Computed values

Ta3SBr7 (Cm), Te on Br's site, site 2a at 0.44 0 0.27 by r2SCAN+rVV10 with HSE06 band edges => emission FWHM at 300 K for hole capture in charge state -1 0.24 eV
BO9Tb3W (P63), Tb-site vacancy (VTb) by r2SCAN with HSE06 band edges (remark: further charges may be stable) => PL band width W(300 K) for electron capture by the -2 state 0.79 eV
MgS4Sc2 (Fd-3m), native Sc interstitial (Sc_i) by r2SCAN with HSE06 band edges (remark: further charges may be stable) => emission FWHM at 300 K for hole capture in charge state +2 0.32 eV
Cd4ZnTe5 (R3m), interstitial H by r2SCAN+rVV10 with HSE06 band edges => PL band width W(300 K) for electron capture by the 0 state 0.42 eV
Mg2PN3 (Cmc21), Mg vacancy by r2SCAN with HSE06 band edges (remark: further charges may be stable) => PL band width W(300 K) for electron capture by the -1 state 0.69 eV
YGaS3 (Ama2), Mg on Y's site by r2SCAN+rVV10 with HSE06 band edges => PL band width W(300 K) for electron capture by the 0 state 0.46 eV
CdK2O6Se2 (R-3m), Cl incorporated on the O sublattice (ClO) by r2SCAN with HSE06 band edges => PL band width W(300 K) for electron capture by the +1 state 0.76 eV
N2O3Ti3 (Cm), Mn incorporated on the Ti sublattice (MnTi), crystallographic site 2a located at 0.73, 0, 0.89 by r2SCAN with HSE06 band edges (remark: further charges may be stable) => PL band width W(300 K) for electron capture by the +1 state 0.57 eV
ferroelectric LiTaO3 (R3c), O vacancy by r2SCAN with HSE06 band edges (remark: further charges may be stable) => emission FWHM at 300 K for hole capture in charge state +1 0.70 eV
LiNbO2 (R3m), Cl on O's site, site 3a at 0 0 0.42 by r2SCAN with HSE06 band edges (remark: further charges may be stable) => emission FWHM at 300 K for hole capture in charge state 0 0.29 eV
Ag2AlInSe4 (I-4), Sn incorporated on the In sublattice (SnIn) by r2SCAN+rVV10 with HSE06 band edges => emission FWHM at 300 K for hole capture in charge state 0 0.31 eV
O6Sc2Te (P42/mnm), Sc on the Te site (ScTe) by r2SCAN with HSE06 band edges => PL band width W(300 K) for electron capture by the -2 state 0.70 eV
Ga2GeN4Zn (I-42m), Ni incorporated on the Zn sublattice (NiZn) by r2SCAN with HSE06 band edges (remark: further charges may be stable) => PL band width W(300 K) for electron capture by the +1 state 0.43 eV
HfO2 (Pca21), K interstitial (K_i) by HSE (remark: further charges may be stable) => emission FWHM at 300 K for hole capture in charge state 0 0.72 eV
stannite Cu2GeS4Zn, Sb incorporated on the Ge sublattice (SbGe) by r2SCAN with HSE06 band edges => PL band width W(300 K) for electron capture by the +1 state 0.32 eV
AgCaSbTe3 (P21/m), Sb on the Ca site (SbCa) by r2SCAN+rVV10 with HSE06 band edges => emission FWHM at 300 K for hole capture in charge state 0 0.23 eV